Computed values

formula; symmetry; case; functional; remark; result
Sc-Zr-Cu-Al compound ScZr₂Cu₃Al₃; No. 38; -; PET-MAD-S 1.6 (machine-learned potential); without LO-TO splitting; highest phonon wavenumber at q = 0 (without LO–TO splitting) 335 cm⁻¹
Nb-Ta-Mo compound Nb₂TaMo₆; No. 12; -; PBEsol; -; calculated band gap 0.0 eV
Zn₄TeSe₃; No. 160; at a temperature of 300 K; r2SCAN+rVV10; -; "median heat-carrier MFP 130 nm; median group velocity of heat-carrying phonons 2.1 km/s; τ_median of heat-conducting phonons 54 ps"
Ti2InAl; P4/mmm; -; HSE06; -; "stiffness matrix element C13 69.71 GPa; stiffness matrix element C33 188.8 GPa; stiffness matrix element C44 96.13 GPa; Poisson's ratio νH in the Hill approximation 0.238; vL (polycrystal) 6.113 km/s; speed of sound (shear waves, polycrystal) 3.583 km/s"